* baddeleyite-type HfO₂, W–Si complex (W_Hf–Si_Hf): HSE06 net spin moment (charge -4) 2 μB